Compound; Space group; Method; Result
Sr2InVO6; Fm-3m; PBE; "unit cell volume 518.6 Å³; number of atoms in the cell 40"
SnSi3O8; C2/m; rigid-ion Morse (force field); "unit cell volume 220.0 Å³; number of formula units Z 2"
W3O5; Cmcm; r²SCAN; "unit cell volume 375.7 Å³; number of formula units Z 4; volume per atom 11.74 Å³"
Re4Si7; Cm; r²SCAN; "unit cell volume 601.9 Å³; number of atoms in the cell 44"
botallackite (Cu2O3H3Cl); -; r2SCAN+rVV10; "unit cell volume 192.2 Å³; number of formula units Z 2; volume per atom 10.68 Å³"
Pb3ZnSe4; Amm2; vdW-DF2; "unit cell volume 517.5 Å³; number of atoms in the cell 16; volume per atom 32.34 Å³"
AgLaSi; I4_1md; MACE-MPA-0 (machine-learned potential); "unit cell volume 289.7 Å³; number of atoms in the cell 12"
HfO2; P42/nmc; r²SCAN; unit cell volume (6 atoms) 66.54 Å³